DFT results

Within HSE06, BeMnAl2O6 in Pna21, orthorhombic is found to have a largest atom-resolved magnetic moment of 2.53 μB, a μ0M of 0.00 T and an energy by which FM order is favored over the best competing order of -1 meV per magnetic atom.